Computed values

Hg$_2$Zn$_2$S$_3$Se in P3m1 / PBEsol / unit cell volume 184.2 Å³ / number of atoms in the cell 8
NH4Cd2F5 in P21/m / r2SCAN+rVV10 / unit cell volume (Z = 2) 240.2 Å³
Be2Cr3F13 in R-3m / r2SCAN+U / cell volume (hexagonal axes, Z = 3) 1035 Å³ / volume per atom 19.16 Å³
Ta2NbAl9 in C2/m / PET-OMat-S (machine-learned potential) / cell volume 384.3 Å³ / number of formula units Z 2
YNiBi in P63/mmc / LDA / volume of the conventional unit cell 124.6 Å³ / number of atoms in the cell 6
Sr5(O2)(PO4)3 in P63/m / r2SCAN / cell volume V (44 atoms) 601.9 Å³
NdSb4Te4 in P-3m1 / r2SCAN+rVV10 / cell volume V (9 atoms) 296.3 Å³ / volume per atom 32.92 Å³
C$_6$H$_6$CuN$_8$O$_4$ in P2$_1$/c / r2SCAN+rVV10 / cell volume V (50 atoms) 492.5 Å³
Ti2CrN3 in Immm / PET-OMat-S (machine-learned potential) / volume of the conventional unit cell (Z = 2) 111.8 Å³
Ni$_2$Al in P$\bar{3}$m1 / EAM (force field) / conventional cell volume 75.81 Å³ / number of atoms in the cell 6 / volume per atom 12.63 Å³
LaLuAl$_2$O$_6$ in P$\bar{3}$m1 / PET-OMAD-S (machine-learned potential) (remark: doubtful: it relaxed to a cell whose proportions differ from the given one's by over 8%) / cell volume V 123.0 Å³ / number of formula units Z 1
TaPt$_8$Cu$_3$ in C2/m / r2SCAN / unit cell volume 349.4 Å³ / number of atoms in the cell 24 / volume per atom 14.56 Å³
MgZnGe2O6 in Cm / PBEsol / conventional cell volume 215.6 Å³ / number of atoms in the cell 20
Cd$_2$SeTe in R3m / PBE / unit cell volume (hexagonal axes) 395.6 Å³ / number of formula units Z 3
CdRuNiPb in F$\bar{4}$3m / HSE06 / volume of the unit cell (Z = 4) 261.3 Å³
Cu$_3$Co$_3$Te$_8$ in R$\bar{3}$m / r2SCAN / unit cell volume (hexagonal axes) 941.6 Å³ / number of formula units Z 3
LiSr$_3$PtO$_6$ in R$\bar{3}$c / r2SCAN / cell volume V (hexagonal axes) 895.0 Å³ / number of atoms in the cell 66 / volume per atom 13.56 Å³
Cd$_2$Zn in Fm$\bar{3}$m / r2SCAN / volume of the unit cell (12 atoms) 256.9 Å³
ordered Sn$_{0.5}$Ge$_{0.5}$O$_2$ in P2$_1$/c / r2SCAN / unit-cell volume 117.5 Å³ / number of atoms in the cell 12
vanadium pentoxide in P$\bar{1}$ / HSE06+D3(BJ) / conventional cell volume (14 atoms) 179.0 Å³
RhInGa$_3$ in P1 / r2SCAN / unit cell volume (Z = 2) 193.8 Å³
Sc$_4$TiIr$_5$ in P4/mmm / PBEsol / volume of the unit cell 159.1 Å³ / number of atoms in the cell 10
Na2Sn3Cl8 in C2/m / r2SCAN+rVV10 / volume of the conventional unit cell 732.7 Å³ / number of atoms in the cell 26
Ti$_3$Sn in Cmcm / PBEsol / cell volume V (16 atoms) 277.4 Å³